First-principles data

BaGa2I8 (space group C2/m, #12) by r2SCAN+rVV10 -> electron density of states mass 0.47 m_e, effective density of conduction states at 300 K 8.1e+18 per cm³, distance to the next conduction band 0.41 eV, hole mass 1.7 m_e, hole density of states mass 2.8 m_e, effective density of valence states at 300 K 1.2e+20 per cm³
SrN2 (space group P42/mnm, #136) by r2SCAN -> electron density of states mass 3.2 m_e, effective density of conduction states at 300 K 1.4e+20 per cm³, distance to the next conduction band of its spin 0.09 eV, hole mass 2.0 m_e, hole density of states mass 6.1 m_e, effective density of valence states at 300 K 3.8e+20 per cm³
Na2Np2VS6 (space group C2/m) by r2SCAN -> electron density of states mass 9.9 m_e, effective density of conduction states at 300 K 7.9e+20 per cm³, distance to the next conduction band of its spin 0.00 eV, distance to the conduction bottom of the other spin 0.88 eV, hole mass 7.6 m_e, hole density of states mass 4.1 m_e
Rb3AuH6 (space group I4/mmm, #139) by r2SCAN -> electron density of states mass 0.49 m_e, effective density of conduction states at 300 K 8.6e+18 per cm³, distance to the next conduction band 1.62 eV, hole mass 1.0 m_e, hole density of states mass 1.6 m_e, effective density of valence states at 300 K 4.9e+19 per cm³
K4BiNp3S8 (space group R-3m) by r2SCAN+rVV10 -> electron density of states mass 0.78 m_e, effective density of conduction states at 300 K 1.7e+19 per cm³, distance to the next conduction band of its spin 0.00 eV, distance to the conduction bottom of the other spin 0.25 eV, hole mass 1.7 m_e, hole density of states mass 2.6 m_e
KTbP2O7·2H2O (space group P21/c, #14) by r2SCAN -> electron density of states mass 0.55 m_e, effective density of conduction states at 300 K 1e+19 per cm³, distance to the next conduction band 1.01 eV, hole mass 25 m_e, hole density of states mass 13 m_e, effective density of valence states at 300 K 1.2e+21 per cm³
SrCaZnAsP (space group Cmc21) by r2SCAN -> electron density of states mass 0.49 m_e, effective density of conduction states at 300 K 8.7e+18 per cm³, distance to the next conduction band 1.06 eV, hole mass 0.54 m_e, hole density of states mass 0.67 m_e, effective density of valence states at 300 K 1.4e+19 per cm³
CeMnI6 (space group P-31m) by r2SCAN+U+rVV10 -> electron density of states mass 22 m_e, effective density of conduction states at 300 K 2.7e+21 per cm³, distance to the next conduction band of its spin 0.08 eV, distance to the conduction bottom of the other spin 0.06 eV, hole mass 1.6 m_e, hole density of states mass 1.9 m_e